Ti2Zr2MoC5 (R3m), scandium incorporated on the zirconium sublattice (Sc_{Zr}) (site 1 of 2), 1 of 8 replaced by PBEsol -> D(E) averaged from about 0.4 eV below to about 0.4 eV above EF 0.256 states/eV per atom
BaRh3B2 (P6/mmm), iron incorporated on the rhodium sublattice (Fe_{Rh}), 1 of 18 replaced by PBEsol -> D(E) averaged from about 0.4 eV below to about 0.4 eV above EF 0.328 states/eV per atom